DFT results

[r2SCAN] Cu2MgCr4S8 [R-3m]: root-mean-square displacement of Cu along one axis at 0 K = 0.053 Å, root-mean-square displacement of Mg along one axis at 0 K = 0.059 Å, root-mean-square displacement of Cr along one axis at 0 K = 0.041 Å, root-mean-square displacement of S along one axis at 0 K = 0.047 Å